DFT results

Ba6Mg23 in Fm-3m was studied in r2SCAN, where its r²SCAN fraction of the positive part of CTE(300 K) compensated by modes with γi < 0 equals 0.00 %, its orientationally averaged coefficient of linear thermal expansion αL at 300 K from fully quasiharmonic r²SCAN calculations equals 22.7 ×10⁻⁶ K⁻¹ and its estimated high-T (∂P/∂T)_V from r2SCAN equals 1.60 MPa/K.